Compound & Symmetry & Functional & Remark & Result & observed \\
\hline
Sc3Ru2Sn & P4/mmm & r2SCAN & - & E$_{hull}$ 2 meV per atom; cohesion energy 5.31 eV per atom; total density of states (TDOS) at E$_F$ 0.35 per eV per atom; Sommerfeld constant without mass enhancement 4.92 mJ/(mol K²); crystallographic density D$_x$ 6.93 g/cm^3; formation energy with SOC -0.653 eV per atom & - \\
ordered YPt$_2$In$_{0.5}$Ga$_{1.5}$ & P$\bar{4}$m2 & r2SCAN & - & E$_{hull}$ 54 meV per atom; cohesion energy 5.18 eV per atom; total density of states (TDOS) at E$_F$ 0.49 per eV per atom; Sommerfeld constant without mass enhancement 5.70 mJ/(mol K²); crystallographic density D$_x$ 11.23 g/cm^3; formation energy with SOC -0.980 eV per atom & - \\
ErAu3Al7 & R-3c & r2SCAN & 4f levels left out & E$_{hull}$ 0.0 meV per atom; total density of states (TDOS) at E$_F$ 0.18 per eV per atom; Sommerfeld constant without mass enhancement 4.6 mJ/(mol K²); crystallographic density D$_x$ 8.07 g/cm^3; formation energy with SOC -0.557 eV per atom & - \\
Ba$_6$RhAu$_3$ & P2$_1$/c & r2SCAN & - & E$_{hull}$ 18 meV per atom; cohesion energy 3.34 eV per atom; total density of states (TDOS) at E$_F$ 0.65 per eV per atom; Sommerfeld constant without mass enhancement 15.3 mJ/(mol K²); crystallographic density D$_x$ 6.35 g/cm^3; formation energy with SOC -0.539 eV per atom & - \\
TlCu$_2$SnF$_8$ & P$\bar{1}$ & r²SCAN+U & - & E$_{hull}$ 79 meV per atom; total density of states (TDOS) at E$_F$ 0.37 per eV per atom; Sommerfeld constant without mass enhancement 10.4 mJ/(mol K²); crystallographic density D$_x$ 5.22 g/cm^3; formation energy with SOC -2.107 eV per atom & - \\
BaZn$_2$AlGe & Imm2 & r2SCAN & - & E$_{hull}$ 27 meV per atom; cohesion energy 2.87 eV per atom; total density of states (TDOS) at E$_F$ 0.28 per eV per atom; Sommerfeld constant without mass enhancement 3.30 mJ/(mol K²); crystallographic density D$_x$ 5.60 g/cm^3 & - \\
AgPuRuO$_6$ & C2/c & r2SCAN & - & E$_{hull}$ 62 meV per atom; cohesion energy 4.86 eV per atom; total density of states (TDOS) at E$_F$ 0.09 per eV per atom; Sommerfeld constant without mass enhancement 1.80 mJ/(mol K²); crystallographic density D$_x$ 7.61 g/cm^3; formation energy with SOC -1.618 eV per atom & - \\
LaCo$_2$In$_5$ & Immm & r2SCAN & - & E$_{hull}$ 125 meV per atom; cohesion energy 3.35 eV per atom; total density of states (TDOS) at E$_F$ 0.47 per eV per atom; Sommerfeld constant without mass enhancement 8.80 mJ/(mol K²); crystallographic density D$_x$ 7.92 g/cm^3 & - \\
Ca6InSi2 & Immm & r2SCAN & - & E$_{hull}$ 51 meV per atom; cohesion energy 3.16 eV per atom; total density of states (TDOS) at E$_F$ 0.48 per eV per atom; Sommerfeld constant without mass enhancement 10.17 mJ/(mol K²); crystallographic density D$_x$ 2.55 g/cm^3 & - \\
LaAgIn$_6$ & Cmmm & r2SCAN & - & E$_{hull}$ 85 meV per atom; cohesion energy 2.89 eV per atom; total density of states (TDOS) at E$_F$ 0.46 per eV per atom; Sommerfeld constant without mass enhancement 8.64 mJ/(mol K²); crystallographic density D$_x$ 7.51 g/cm^3 & - \\
Pd$_2$PtCd & Cmmm & r2SCAN & - & E$_{hull}$ 7 meV per atom; cohesion energy 4.03 eV per atom; total density of states (TDOS) at E$_F$ 0.62 per eV per atom; Sommerfeld constant without mass enhancement 5.84 mJ/(mol K²); crystallographic density D$_x$ 13.64 g/cm^3; formation energy with SOC -0.287 eV per atom & - \\
Cu3Si & Pmm2 & r2SCAN & - & E$_{hull}$ 75 meV per atom; cohesion energy 4.09 eV per atom; total density of states (TDOS) at E$_F$ 0.26 per eV per atom; Sommerfeld constant without mass enhancement 2.40 mJ/(mol K²); crystallographic density D$_x$ 7.76 g/cm^3 & - \\
Y$_5$Sc$_5$Sn$_6$ & Amm2 & r2SCAN & - & E$_{hull}$ 4 meV per atom; cohesion energy 4.59 eV per atom; total density of states (TDOS) at E$_F$ 0.51 per eV per atom; Sommerfeld constant without mass enhancement 19.2 mJ/(mol K²); crystallographic density D$_x$ 5.55 g/cm^3; formation energy with SOC -0.820 eV per atom & - \\
HoCo4B & P6/mmm, hexagonal & r2SCAN & - & E$_{hull}$ 47 meV per atom; total density of states (TDOS) at E$_F$ 0.57 per eV per atom; Sommerfeld constant without mass enhancement 8.04 mJ/(mol K²); crystallographic density D$_x$ 9.37 g/cm^3; net magnetic moment excluding 4f moments 4.48 μB per formula unit & - \\
SrRhPF & P4/nmm & r2SCAN & - & E$_{hull}$ 7 meV per atom; cohesion energy 5.15 eV per atom; total density of states (TDOS) at E$_F$ 0.31 per eV per atom; Sommerfeld constant without mass enhancement 2.88 mJ/(mol K²); crystallographic density D$_x$ 5.70 g/cm^3 & - \\
RbCo$_2$MnBr$_8$ & R$\bar{3}$ & r²SCAN+U+rVV10 & - & E$_{hull}$ 87 meV per atom; total density of states (TDOS) at E$_F$ 0.56 per eV per atom; Sommerfeld constant without mass enhancement 15.7 mJ/(mol K²); crystallographic density D$_x$ 4.30 g/cm^3 & - \\
Np$_2$O$_2$Br$_5$ & C2/m & r²SCAN+U & - & E$_{hull}$ 60 meV per atom; total density of states (TDOS) at E$_F$ 0.19 per eV per atom; Sommerfeld constant without mass enhancement 3.96 mJ/(mol K²); crystallographic density D$_x$ 5.59 g/cm^3; density of states at the Fermi level with spin-orbit coupling 0.17 per eV per atom & - \\
MnZr$_3$Se$_6$ & R$\bar{3}$ & r2SCAN & - & E$_{hull}$ 0.0 meV per atom; cohesion energy 5.01 eV per atom; total density of states (TDOS) at E$_F$ 0.35 per eV per atom; Sommerfeld constant without mass enhancement 8.1 mJ/(mol K²); crystallographic density D$_x$ 5.70 g/cm^3 & - \\
HfTi$_2$Ni$_2$Pd$_2$As$_4$ & Pm & r2SCAN & - & E$_{hull}$ 46 meV per atom; cohesion energy 4.81 eV per atom; total density of states (TDOS) at E$_F$ 0.12 per eV per atom; Sommerfeld constant without mass enhancement 3.2 mJ/(mol K²); crystallographic density D$_x$ 8.49 g/cm^3; formation energy with SOC -0.745 eV per atom & - \\
Ba$_3$Pd$_2$Bi$_4$ & C2/m & r²SCAN+rVV10 & - & E$_{hull}$ 45 meV per atom; cohesion energy 3.70 eV per atom; total density of states (TDOS) at E$_F$ 0.44 per eV per atom; Sommerfeld constant without mass enhancement 9.45 mJ/(mol K²); crystallographic density D$_x$ 8.55 g/cm^3; formation energy with SOC -0.831 eV per atom & - \\
CaLa$_2$Ni$_4$Ga$_2$ & C2/m & r2SCAN & - & E$_{hull}$ 10 meV per atom; cohesion energy 4.25 eV per atom; total density of states (TDOS) at E$_F$ 0.61 per eV per atom; Sommerfeld constant without mass enhancement 13.05 mJ/(mol K²); crystallographic density D$_x$ 6.63 g/cm^3 & - \\
Pd8Cu & I4/mmm & r2SCAN & - & E$_{hull}$ 2 meV per atom; cohesion energy 4.10 eV per atom; total density of states (TDOS) at E$_F$ 1.37 per eV per atom; Sommerfeld constant without mass enhancement 28.98 mJ/(mol K²); crystallographic density D$_x$ 11.58 g/cm^3 & - \\
Y2Cu3Au & Imm2 & r2SCAN & - & E$_{hull}$ 78 meV per atom; cohesion energy 4.28 eV per atom; total density of states (TDOS) at E$_F$ 0.50 per eV per atom; Sommerfeld constant without mass enhancement 7.14 mJ/(mol K²); crystallographic density D$_x$ 8.01 g/cm^3; formation energy with SOC -0.399 eV per atom & - \\
Sr2TlN & Cmcm, orthorhombic & r²SCAN+rVV10 & - & E$_{hull}$ 0.0 meV per atom; cohesion energy 3.42 eV per atom; total density of states (TDOS) at E$_F$ 0.40 per eV per atom; Sommerfeld constant without mass enhancement 3.76 mJ/(mol K²); crystallographic density D$_x$ 6.36 g/cm^3; formation energy with SOC -0.690 eV per atom & - \\
wurtzite HgSe & P63mc & r²SCAN+rVV10 & - & E$_{hull}$ 29 meV per atom; cohesion energy 1.95 eV per atom; total density of states (TDOS) at E$_F$ 0.007 per eV per atom; Sommerfeld constant without mass enhancement 0.032 mJ/(mol K²); crystallographic density D$_x$ 8.00 g/cm^3; formation energy with SOC -0.237 eV per atom & HgSe (F-43m): cohesive energy 1.82 eV per atom (298 K), formation enthalpy -10.4 kcal/mol (298 K); HgSe (cubic, F-43m): density 8.21 g/cm³ (298 K) \\
Sc$_4$CoAu$_3$ & P4/mmm & r2SCAN & - & E$_{hull}$ 10 meV per atom; cohesion energy 4.61 eV per atom; total density of states (TDOS) at E$_F$ 0.53 per eV per atom; Sommerfeld constant without mass enhancement 9.92 mJ/(mol K²); crystallographic density D$_x$ 9.31 g/cm^3; formation energy with SOC -0.749 eV per atom & - \\
Mn & Im$\bar{3}$m & r2SCAN & - & E$_{hull}$ 0.0 meV per atom; cohesion energy 3.23 eV per atom; total density of states (TDOS) at E$_F$ 0.71 per eV per atom; Sommerfeld constant without mass enhancement 1.66 mJ/(mol K²); crystallographic density D$_x$ 6.11 g/cm^3 & density 6.28 g/cm³ (δ); Mn (I-43m): cohesive energy 67 kcal/mol, or 2.91 eV per atom (300 K); Mn (cubic): Sommerfeld coefficient 14 mJ/(mol K²) \\
ordered Hf$_{0.75}$Ti$_{0.25}$Bi & Pmmn & r²SCAN+rVV10 & - & E$_{hull}$ 48 meV per atom; cohesion energy 4.63 eV per atom; total density of states (TDOS) at E$_F$ 0.62 per eV per atom; Sommerfeld constant without mass enhancement 2.90 mJ/(mol K²); crystallographic density D$_x$ 11.34 g/cm^3; formation energy with SOC -0.232 eV per atom & - \\
Mg$_6$In$_5$Sn & Immm & r2SCAN & - & E$_{hull}$ 31 meV per atom; cohesion energy 2.26 eV per atom; total density of states (TDOS) at E$_F$ 0.37 per eV per atom; Sommerfeld constant without mass enhancement 10.3 mJ/(mol K²); crystallographic density D$_x$ 5.09 g/cm^3; formation energy with SOC -0.131 eV per atom & - \\
HfPtGa & P-62m & r2SCAN & - & E$_{hull}$ 12 meV per atom; cohesion energy 5.99 eV per atom; total density of states (TDOS) at E$_F$ 0.18 per eV per atom; Sommerfeld constant without mass enhancement 1.29 mJ/(mol K²); crystallographic density D$_x$ 14.21 g/cm^3; formation energy with SOC -1.033 eV per atom & - \\
Ca$_2$Pd$_2$Ga$_3$ & C2/m & r2SCAN & - & E$_{hull}$ 21 meV per atom; cohesion energy 3.70 eV per atom; total density of states (TDOS) at E$_F$ 0.35 per eV per atom; Sommerfeld constant without mass enhancement 5.81 mJ/(mol K²); crystallographic density D$_x$ 5.96 g/cm^3 & - \\
TaNbCAs & P-6m2 & r2SCAN & - & E$_{hull}$ 26 meV per atom; cohesion energy 6.93 eV per atom; total density of states (TDOS) at E$_F$ 0.31 per eV per atom; Sommerfeld constant without mass enhancement 2.92 mJ/(mol K²); crystallographic density D$_x$ 10.48 g/cm^3; formation energy with SOC -0.711 eV per atom & - \\